When carbon tetrabromide [Fdd2] is calculated with r2SCAN+D3(BJ), the formation energy is 0.0 eV/atom.
When Sr2V3O9 [Cc] is calculated with derived from Berry phases for the Born charges (r2SCAN+U), the maximum principal-axis Born charge Z* for V is 5.53 e.
When an atomically thin sheet of ScSiSe3 [R-3] (number of layers: 2) is calculated with r2SCAN+D3(BJ), the surface ionization energy is 6.4 eV.
When La4PtGa3 [Pmm2] is calculated with r²SCAN, the ωp is 2.17 eV, the root-mean-square Fermi velocity is 2.36 ×10⁵ m/s, the ρ0 × λ is 28.1 ×10⁻¹⁶ Ω m², the smallest intraband plasma frequency is 1.64 eV, the largest principal plasma frequency is 2.41 eV and the ρλ along the most favorable axis is 23.8 ×10⁻¹⁶ Ω m².